## rhombohedral CuSr<sub>2</sub>O<sub>2</sub>Br in R-3m
r²SCAN results
position of the strongest Raman peak: 315 cm^-1
area percentage of the strongest Raman peak: 78
Raman efficiency dS/dΩ of the most intense line: 77 ×10⁻⁹ per cm per sr
total Raman scattering efficiency: 99 ×10⁻⁹ per cm per sr
average high-frequency dielectric constant ε<sub>∞</sub>: 3.61

## β-MoMgO<sub>4</sub> in C2/m
r²SCAN results
position of the strongest Raman peak: 990 cm^-1
area percentage of the strongest Raman peak: 16
Raman efficiency dS/dΩ of the most intense line: 89 ×10⁻⁹ per cm per sr
total Raman scattering efficiency: 540 ×10⁻⁹ per cm per sr
average high-frequency dielectric constant ε<sub>∞</sub>: 3.17

## monoclinic Ga<sub>2</sub>Ag<sub>2</sub>TeSe<sub>3</sub> in C2
r²SCAN+rVV10 and r²SCAN results
position of the strongest Raman peak: 166 cm^-1
area percentage of the strongest Raman peak: 62
Raman efficiency dS/dΩ of the most intense line: 8000 ×10⁻⁹ per cm per sr
total Raman scattering efficiency: 13000 ×10⁻⁹ per cm per sr
average high-frequency dielectric constant ε<sub>∞</sub>: 8.30

## sodalite-type Ga<sub>3</sub>Na<sub>4</sub>Ge<sub>3</sub>O<sub>12</sub>Cl
r²SCAN results
position of the strongest Raman peak: 477 cm^-1
area percentage of the strongest Raman peak: 58
Raman efficiency dS/dΩ of the most intense line: 80 ×10⁻⁹ per cm per sr
total Raman scattering efficiency: 140 ×10⁻⁹ per cm per sr
average high-frequency dielectric constant ε<sub>∞</sub>: 2.50

## monoclinic Y<sub>13</sub>Lu<sub>3</sub>O<sub>24</sub> in C2
r²SCAN results
position of the strongest Raman peak: 376 cm^-1
area percentage of the strongest Raman peak: 22
Raman efficiency dS/dΩ of the most intense line: 43 ×10⁻⁹ per cm per sr
total Raman scattering efficiency: 190 ×10⁻⁹ per cm per sr
average high-frequency dielectric constant ε<sub>∞</sub>: 3.77

## monoclinic AlAs<sub>3</sub>O<sub>9</sub> in Cc
r²SCAN results
position of the strongest Raman peak: 376 cm^-1
area percentage of the strongest Raman peak: 16
Raman efficiency dS/dΩ of the most intense line: 100 ×10⁻⁹ per cm per sr
total Raman scattering efficiency: 640 ×10⁻⁹ per cm per sr
average high-frequency dielectric constant ε<sub>∞</sub>: 2.97

## CdAl4As4Se in R3m
r²SCAN results
position of the strongest Raman peak: 352 cm^-1
area percentage of the strongest Raman peak: 35
Raman efficiency dS/dΩ of the most intense line: 300 ×10⁻⁹ per cm per sr
total Raman scattering efficiency: 860 ×10⁻⁹ per cm per sr
average high-frequency dielectric constant ε<sub>∞</sub>: 7.94

## orthorhombic Al<sub>2</sub>Se<sub>2</sub>S in Imm2
r²SCAN+rVV10 and r²SCAN results
position of the strongest Raman peak: 141 cm^-1
area percentage of the strongest Raman peak: 40
Raman efficiency dS/dΩ of the most intense line: 690 ×10⁻⁹ per cm per sr
total Raman scattering efficiency: 1700 ×10⁻⁹ per cm per sr
average high-frequency dielectric constant ε<sub>∞</sub>: 5.08

## trigonal AlGaCu<sub>2</sub>O<sub>4</sub> in P-3m1
r²SCAN results
position of the strongest Raman peak: 791 cm^-1
area percentage of the strongest Raman peak: 49
Raman efficiency dS/dΩ of the most intense line: 53 ×10⁻⁹ per cm per sr
total Raman scattering efficiency: 110 ×10⁻⁹ per cm per sr
average high-frequency dielectric constant ε<sub>∞</sub>: 5.35

## tetragonal WNbLiO<sub>6</sub> in P-42<sub>1</sub>m
r²SCAN results
position of the strongest Raman peak: 975 cm^-1
area percentage of the strongest Raman peak: 21
Raman efficiency dS/dΩ of the most intense line: 460 ×10⁻⁹ per cm per sr
total Raman scattering efficiency: 2200 ×10⁻⁹ per cm per sr
average high-frequency dielectric constant ε<sub>∞</sub>: 4.97

## Heusler ScPd2Al in Fm-3m
r²SCAN results
position of the strongest Raman peak: 101 cm^-1

## rhombohedral GaSc<sub>3</sub>O<sub>6</sub> in R-3
r²SCAN results
position of the strongest Raman peak: 345 cm^-1
area percentage of the strongest Raman peak: 16
Raman efficiency dS/dΩ of the most intense line: 68 ×10⁻⁹ per cm per sr
total Raman scattering efficiency: 430 ×10⁻⁹ per cm per sr
average high-frequency dielectric constant ε<sub>∞</sub>: 4.18

## PbFCl-type SmOCl
r²SCAN results
position of the strongest Raman peak: 501 cm^-1
average high-frequency dielectric constant ε<sub>∞</sub>: 4.06

## orthorhombic Ag<sub>2</sub>SrSiS<sub>4</sub> in I222
r²SCAN results
position of the strongest Raman peak: 392 cm^-1
area percentage of the strongest Raman peak: 42
Raman efficiency dS/dΩ of the most intense line: 820 ×10⁻⁹ per cm per sr
total Raman scattering efficiency: 2000 ×10⁻⁹ per cm per sr
average high-frequency dielectric constant ε<sub>∞</sub>: 5.74

## orthorhombic HgMg<sub>3</sub>O<sub>4</sub> in Pmn2<sub>1</sub>
r²SCAN results
position of the strongest Raman peak: 453 cm^-1
area percentage of the strongest Raman peak: 42
Raman efficiency dS/dΩ of the most intense line: 250 ×10⁻⁹ per cm per sr
total Raman scattering efficiency: 590 ×10⁻⁹ per cm per sr
average high-frequency dielectric constant ε<sub>∞</sub>: 3.81

## rhombohedral LaBa<sub>2</sub>SbO<sub>6</sub> in R-3
r²SCAN results
position of the strongest Raman peak: 527 cm^-1
area percentage of the strongest Raman peak: 32
Raman efficiency dS/dΩ of the most intense line: 100 ×10⁻⁹ per cm per sr
total Raman scattering efficiency: 330 ×10⁻⁹ per cm per sr
average high-frequency dielectric constant ε<sub>∞</sub>: 4.01

## orthorhombic Ag<sub>2</sub>GeS<sub>3</sub> in Cmc2<sub>1</sub>
r²SCAN results
position of the strongest Raman peak: 398 cm^-1
area percentage of the strongest Raman peak: 31
Raman efficiency dS/dΩ of the most intense line: 6300 ×10⁻⁹ per cm per sr
total Raman scattering efficiency: 20000 ×10⁻⁹ per cm per sr
average high-frequency dielectric constant ε<sub>∞</sub>: 7.19

## trigonal MoSc<sub>2</sub>Ba<sub>3</sub>O<sub>9</sub> in P-3m1
r²SCAN results
position of the strongest Raman peak: 781 cm^-1
area percentage of the strongest Raman peak: 51
Raman efficiency dS/dΩ of the most intense line: 710 ×10⁻⁹ per cm per sr
total Raman scattering efficiency: 1400 ×10⁻⁹ per cm per sr
average high-frequency dielectric constant ε<sub>∞</sub>: 4.82

## Heusler AlTiFe<sub>2</sub>
r²SCAN results
position of the strongest Raman peak: 239 cm^-1

## Ag2GeSeS2 in Cmc21
r²SCAN results
position of the strongest Raman peak: 388 cm^-1
area percentage of the strongest Raman peak: 32
Raman efficiency dS/dΩ of the most intense line: 11000 ×10⁻⁹ per cm per sr
total Raman scattering efficiency: 34000 ×10⁻⁹ per cm per sr
average high-frequency dielectric constant ε<sub>∞</sub>: 7.89

## NaLiB4O7 in Fdd2
r²SCAN results
position of the strongest Raman peak: 254 cm^-1
area percentage of the strongest Raman peak: 9
Raman efficiency dS/dΩ of the most intense line: 5.1 ×10⁻⁹ per cm per sr
total Raman scattering efficiency: 54 ×10⁻⁹ per cm per sr
average high-frequency dielectric constant ε<sub>∞</sub>: 2.50

## tetragonal B<sub>2</sub>AsP in I-42d
r²SCAN results
position of the strongest Raman peak: 774 cm^-1
area percentage of the strongest Raman peak: 38
Raman efficiency dS/dΩ of the most intense line: 1600 ×10⁻⁹ per cm per sr
total Raman scattering efficiency: 4300 ×10⁻⁹ per cm per sr
average high-frequency dielectric constant ε<sub>∞</sub>: 9.12

## monoclinic Ca<sub>4</sub>TbO<sub>10</sub>B<sub>3</sub> in Cm
r²SCAN results
position of the strongest Raman peak: 939 cm^-1
area percentage of the strongest Raman peak: 14
Raman efficiency dS/dΩ of the most intense line: 11 ×10⁻⁹ per cm per sr
total Raman scattering efficiency: 78 ×10⁻⁹ per cm per sr
average high-frequency dielectric constant ε<sub>∞</sub>: 3.03

## monoclinic Ca<sub>4</sub>LaO<sub>10</sub>B<sub>3</sub> in Cm
r²SCAN results
position of the strongest Raman peak: 345 cm^-1
area percentage of the strongest Raman peak: 15
Raman efficiency dS/dΩ of the most intense line: 14 ×10⁻⁹ per cm per sr
total Raman scattering efficiency: 98 ×10⁻⁹ per cm per sr
average high-frequency dielectric constant ε<sub>∞</sub>: 3.05